Calculated properties

Task: estimate the r²SCAN result for orthorhombic AgGa2Sr3 (space group Cmmm).
Answer: states at the Fermi level per eV per atom of its element (Sr 4d) 0.49, states at the Fermi level per eV per atom of its element (Ag 4d) 0.023, states at the Fermi level per eV per atom of its element (Ga 4s) 0.041 and states at the Fermi level per eV per atom of its element (Ga 4p) 0.68

Q: What does HSE06 + SOC give for electrons in the conduction band of tetragonal GaInMgSe4 (space group I-4)?
A: The Seebeck coefficient at 600 K (doping 1e+18 per cm³) is -384 μV/K, the Seebeck coefficient at 600 K (doping 1e+19 per cm³) is -196 μV/K and the Seebeck coefficient at 600 K (doping 1e+20 per cm³) is -64 μV/K.

Q: What does HSE06 give for monoclinic CoHMnO4 (space group Pc)?
A: The calculated band gap is 2.7 eV.

Task: estimate the r²SCAN result for tetragonal AsCu4P2Sr (space group P4/mmm).
Answer: elastic constant (C11) 181 GPa, elastic constant (C12) 43.9 GPa, elastic constant (C13) 77.1 GPa, elastic constant (C33) 132 GPa, elastic constant (C44) 53.9 GPa and elastic constant (C66) 30.9 GPa

Q: What does r²SCAN+D3(BJ) give for triclinic ordered Cd0.375Hg0.625O (space group P1)?
A: The formation energy is -0.7 eV per atom.

Task: estimate the r²SCAN + SOC result for holes in BaCaZnTe3 (space group Cmcm).
Answer: highest power factor over relaxation time (with a coefficient of at least 100 microvolt per K, 300 K) 4.8 ×10¹⁰ W/(m K² s)

Q: What does r²SCAN+rVV10 shifted to the HSE06 gap give for rhombohedral C2CaLi2O6 (space group R-3)?
A: The refractive index at long wavelengths is 1.61, the electronic permittivity is 2.58, the refractive index at 589 nm is 1.62, the birefringence at long wavelengths is 0.151, the birefringence at 589 nm is 0.159 and the Abbe number is 67.

Task: estimate the r²SCAN+U+rVV10 result for KMgTiBr6 (space group Cc).
Answer: electron mass (along b) 8.4 m_e and electron mass (at 11° from the normal to the bc plane) 19 m_e

Task: estimate the r²SCAN result for tetragonal PdPt4Si3Sr2 (space group P-4m2).
Answer: permittivity at 633 nm (ε1) -4.7 and permittivity at 633 nm (ε2) 14

Q: What does HSE06 give for Na3CoO(CO3)2 (space group P-1)?
A: The calculated least direct gap is 3.47 eV and the density is 2.70 g/cm³.

Task: estimate the r²SCAN+rVV10 result for hexagonal Ni2PTe2 (space group P63/mmc).
Answer: permittivity at 633 nm (ε1) -1.0 and permittivity at 633 nm (ε2) 22

Q: What does r²SCAN+rVV10 give for monoclinic In2Se5 (space group Cc) (remark: without LO-TO splitting)?
A: The highest zone-center phonon frequency is 250 cm⁻¹.

Task: estimate the HSE06 result for the (110) surface of Ag3InAl2Se6 (space group I-4) (ending in 3 Se over Ag3In2Al, from the bulk band edges).
Answer: surface ionization energy 6.2 eV

Task: estimate the r²SCAN result for SrRuRhSi2 (space group I-4m2).
Answer: resistivity at 300 K 22 μΩ cm

Q: What does r²SCAN+rVV10 give for Ag2MgSnTe4 (space group I-4)?
A: The rms displacement along one axis at 298 K (Ag) is 0.193 Å, the rms displacement along one axis at 298 K (Mg) is 0.156 Å, the rms displacement along one axis at 298 K (Sn) is 0.129 Å and the rms displacement along one axis at 298 K (Te) is 0.145 Å.

Q: What does r²SCAN give for hexagonal CrNa6P4 (space group P63mc)?
A: The electrons per atom (filled shells, Cr 3d) is 5.2, the band centre from the valence band top (filled shells, Cr 3d) is -2.42 eV, the electrons per atom (filled shells, P 3p) is 4.2 and the band centre from the valence band top (filled shells, P 3p) is -1.78 eV.